compound; space group; case; theory; remark; result
Ca1 Sr1; Pmma, No. 51; -; r2SCAN; -; "color coordinate L* 80; color coordinate a* 1; CIELAB b* (+ yellow, − blue) -3; C* (CIELAB color) 3"
K4Er3TmTe8; R-3m; -; r2SCAN+rVV10; -; "mh* (ab plane) 0.36 m_0; c-axis hole effective mass 2.3 m_0"
Al1 Co1 Cu1 Ru1; P4mm, No. 99; -; PBEsol+SOC; -; "average DOS within approximately ±0.4 eV of the Fermi level 1.121 states/eV per atom; max. atomic spin moment ms 1.021 μ_B; maximum magnitude of the site-projected orbital moment 0.066 μ_B"
monoclinic HfO2; P21/c, No. 14; Ta–Ca complex (Ta_Hf–Ca_Hf); HSE06; "the host may rearrange around Ca_Hf–Ta_Hf(+1); the host may rearrange around Ca_Hf(0)"; Eb (> 0 is attractive) for Fermi level at the host's own trapped hole's level 0.12 eV